TaVO4 in I41md, temperature: 300 | Boltzmann equation in PET-OMat, on a structure that the potential relaxed and DFT didn't (remark: without scattering by spins) | phonon thermal conductivity in the direction of highest conductivity at 300 K from Boltzmann transport calculations with an ML potential 9.86 W/mK | smallest eigenvalue of κ_lat (ML potential, phonon BTE, T = 300 K) 8.17 W/mK | κ_L anisotropy (max/min) at 300 K from the phonon BTE with an ML potential 1.21 | aa component of the lattice thermal conductivity tensor at 300 K (phonon Boltzmann equation, ML interatomic potential) 8.17 W/mK | κ_L along b at 300 K (BTE, MLIP) 8.17 W/mK | lattice thermal conductivity along the c axis at 300 K (BTE, MLIP) 9.86 W/mK